Calculated properties

Crystal; Space group; Theory; Result
Ru4NiRh3Co6; Pm, No. 6; SevenNet-l3i5 (machine-learned potential); "cell volume V 177.6 Å³; number of atoms in the cell 14"
HfSi2C3; Cmc2_1, No. 36; PET-OMat-S+D3(BJ) (machine-learned potential); conventional cell volume (Z = 4) 281.3 Å³
ordered In0.5Ga0.5Bi; P3m1, No. 156; DFT (r2SCAN); unit cell volume (12 atoms) 423.8 Å³
β-zinc molybdate; -; PET-OMAD-S (machine-learned potential); cell volume (12 atoms) 130.1 Å³